Calculations on Tl2Sb2O(PO4)2 (P21/c) with DFT-PBEsol yield a unit cell volume of 1061 Å³ and a number of atoms in the cell of 60.

With DFT-PBEsol, we obtain for tetragonal scheelite BiVO₄ a unit cell volume of 302.0 Å³, a number of formula units Z of 4 and a volume per atom of 12.58 Å³.

With DFT (r2SCAN), we obtain for Cd3SnTe4 (R-3m) a unit cell volume (hexagonal axes, 24 atoms) of 695.4 Å³.

With PW91, we obtain for NaCl-type InAs a unit cell volume of 194.5 Å³ and a number of formula units Z of 4.